Simulation summary

With HSE06, we obtain for NaInTe2 (I4/mcm, no. 140) a conventional cell volume of 505.6 Å³, a number of atoms in the cell of 16 and a volume per atom of 31.60 Å³.
With PET-OMAD-S (machine-learned potential), we obtain for MoSiO4 (Cmmm, no. 65) a unit cell volume (Z = 2) of 111.7 Å³.